DFT results

DFT-PBEsol run on CuGaTi2Se6 [R3] finished: unit cell volume (hexagonal axes) = 600.8 Å³, number of formula units Z = 3
DFT-r2SCAN run on monoclinic Ba2EuS7 [C2] finished: unit cell volume = 522.6 Å³, number of formula units Z = 2
WC run on galena (PbS) finished: unit cell volume (8 atoms) = 205.4 Å³
PET-OMAD-S (machine-learned potential) run on trigonal MgCu3S2Se2 [P3m1] finished: unit cell volume = 156.4 Å³, number of atoms in the cell = 8, volume per atom = 19.55 Å³
r2SCAN+rVV10 run on monoclinic WOSBr6 [C2] finished: unit cell volume = 503.3 Å³, number of atoms in the cell = 18
DFT-r2SCAN run on orthorhombic MgSO4 [Pmn21] finished: unit cell volume (Z = 2) = 127.0 Å³, volume per atom = 10.58 Å³
MACE-MPA-0 (machine-learned potential) run on bct In finished: unit cell volume = 55.02 Å³, number of atoms in the cell = 2
DFT-r2SCAN run on tetragonal Ti2FeRh [P4/mmm] finished: unit cell volume (4 atoms) = 55.96 Å³
r2SCAN+rVV10 run on tetragonal Tl2CdSiSe4 [I-42m] finished: unit cell volume = 426.4 Å³, number of atoms in the cell = 16
DFT-r2SCAN run on orthorhombic Cu2Se3 [Fdd2] finished: unit cell volume (Z = 8) = 846.4 Å³
optB86b-vdW run on tetragonal TiVC [I41md] finished: unit cell volume = 284.2 Å³, number of formula units Z = 8
DFT-r2SCAN run on monoclinic Ba2NiH6 [C2/m] finished: unit cell volume = 266.4 Å³, number of formula units Z = 2, volume per atom = 14.80 Å³
DFT-PBEsol run on orthorhombic RuCo2GeSi2 [Amm2] finished: unit cell volume (Z = 2) = 139.9 Å³, volume per atom = 11.66 Å³
DFT-r2SCAN run on tetragonal Mn2FeZnC [P4/mmm] finished: unit cell volume = 59.75 Å³, number of atoms in the cell = 5
PET-MAD-S 1.6 (machine-learned potential) run on Cd2PbSiAs4 [I-42m] finished: unit cell volume = 429.9 Å³, number of atoms in the cell = 16
DFT-PBE run on tetragonal SnSe2 [I-42d] finished: unit cell volume (Z = 4) = 411.5 Å³
DFT-r2SCAN run on orthorhombic YCu3Ga2 [Cmmm] finished: unit cell volume = 185.4 Å³, number of atoms in the cell = 12, volume per atom = 15.45 Å³
optB86b-vdW run on Au [Fm-3m] finished: unit cell volume (4 atoms) = 70.00 Å³, volume per atom = 17.50 Å³
r2SCAN-L run on A15 Ta finished: unit cell volume (8 atoms) = 149.1 Å³, volume per atom = 18.63 Å³
DFT-r2SCAN run on orthorhombic SrSc2S3O [Cmc21] finished: unit cell volume = 548.1 Å³, number of atoms in the cell = 28
HSE12s run on cubic HfFe5 [F-43m] finished: unit cell volume (24 atoms) = 347.3 Å³, volume per atom = 14.47 Å³
DFT-r2SCAN run on rhombohedral La2YAlO6 [R-3] finished: unit cell volume (hexagonal axes) = 391.2 Å³, number of formula units Z = 3
DFT-r2SCAN run on rhombohedral SbB4As3O16 [R3] finished: unit cell volume (hexagonal axes, Z = 3) = 1202 Å³, volume per atom = 16.69 Å³
SevenNet-0 (machine-learned potential) run on tetragonal MoCrNi2 [P4/mmm] finished: unit cell volume = 49.05 Å³, number of formula units Z = 1